Task: estimate the r²SCAN+D3(BJ)-ATM result for La4Tl2O (I4/mmm, No. 139).
Answer: near-Fermi-level density of states (DOS, window half-width ≈ 0.2 eV) 0.577 states/eV per atom

Q: What does GAM give for ordered SrAuIn0.5Ga2.5 (C2, No. 5)?
A: The near-Fermi-level density of states (DOS, window half-width ≈ 0.2 eV) is 0.416 states/eV per atom.

Task: estimate the PBEsol result for SrNi2Pb2 (I4/mmm, No. 139).
Answer: near-Fermi-level density of states (DOS, window half-width ≈ 0.2 eV) 0.650 states/eV per atom

Q: What does PBEsol give for CoPt2Al4 (C2/m)?
A: The near-Fermi-level density of states (DOS, window half-width ≈ 0.2 eV) is 0.394 states/eV per atom.

Q: What does r2SCAN give for ordered Ga0.75Al0.25As0.25Sb0.75 (P3m1, No. 156) (-2% axial strain in the [11-20] direction)?
A: The near-Fermi-level density of states (DOS, window half-width ≈ 0.2 eV) is 0.023 states/eV per atom, the strain-induced change in total energy is 3.223 meV/atom and the uniaxial tensile stress (negative in compression) is -1.922 GPa.

Task: estimate the SOGGA result for CaZnIn (C2/m).
Answer: near-Fermi-level density of states (DOS, window half-width ≈ 0.2 eV) 0.401 states/eV per atom

Task: estimate the r²SCAN+SOC result for Au3Cu2 (R-3m).
Answer: near-Fermi-level density of states (DOS, window half-width ≈ 0.2 eV) 0.295 states/eV per atom

Task: estimate the LDA result for LiMnSb (P4/nmm) (remark: not the ground state).
Answer: near-Fermi-level density of states (DOS, window half-width ≈ 0.2 eV) 0.790 states/eV per atom, spin polarisation of the electronic states near the Fermi level -23.31 %, largest local magnetic moment (spin contribution) 3.282 Bohr magnetons, MAE per atom (> 0 for easy axis) 0.064 meV/atom, MAE per unit volume (positive for easy-axis anisotropy) 0.491 MJ/m³ and local orbital moment on the most magnetic species 0.063 Bohr magnetons

Q: What does r2SCAN give for NbW2S3Te3 (Cm, No. 8) (under biaxial strain of -1.2% in the (100) plane)?
A: The near-Fermi-level density of states (DOS, window half-width ≈ 0.2 eV) is 0.396 states/eV per atom.

Task: estimate the AM05 result for L10 AuCu (P4/mmm, No. 123) (+2% axial strain in the [100] direction).
Answer: near-Fermi-level density of states (DOS, window half-width ≈ 0.2 eV) 0.280 states/eV per atom, average Fermi velocity 9.805 10⁵ m/s and uniaxial tensile stress (negative in compression) 1.201 GPa

Q: What does OFR2 give for TcPd2PtO6 (Cmmm, No. 65)?
A: The near-Fermi-level density of states (DOS, window half-width ≈ 0.2 eV) is 0.597 states/eV per atom.

Task: estimate the PBEsol result for LaBi (P4/mmm) (on the lattice of LaSb).
Answer: near-Fermi-level density of states (DOS, window half-width ≈ 0.2 eV) 0.478 states/eV per atom, G_VRH 25.00 GPa, aggregate Young's modulus Y (VRH) 67.47 GPa, elastic constant C11 129.8 GPa, elastic constant C12 56.54 GPa and elastic constant C13 43.41 GPa